* NiSi2(110)–1L-BiOCl interface: r²SCAN+rVV10 with HSE06 band edges (remark: this method failed a lab check: a barrier's change between two contacts, against spectra) φ_Bp 3.603 eV
* Rb2CsKAg4S4 in C2/m, #12, +2% (100) biaxial strain: HSE06 minimum optical phonon frequency ω_min at the Γ point (imaginary modes negative) 44.11 cm-1